First-principles data

When IrCu<sub>4</sub>Al<sub>7</sub> (Pmmm) is calculated with MACE-MPA-0 (machine-learned potential), the cell volume (12 atoms) is 194.4 Å³ and the volume per atom is 16.20 Å³.